Calculated properties

Crystal, Symmetry, Method, Result
ZrCdN2, "R-3m, rhombohedral", PET-MAD-S 1.6 (machine-learned potential), conventional cell volume (hexagonal axes) 153.1 Å³; number of formula units Z 3
AlIn2Sb3, "Imm2, orthorhombic", PBEsol, volume of the unit cell (Z = 2) 392.6 Å³; volume per atom 32.72 Å³
AlMn3Cr2, "P4/mmm, tetragonal", MS-B86bl, volume of the unit cell (6 atoms) 67.21 Å³
CdSr2I6, "P-31m, trigonal", LDA, cell volume 354.5 Å³; number of formula units Z 1; volume per atom 39.39 Å³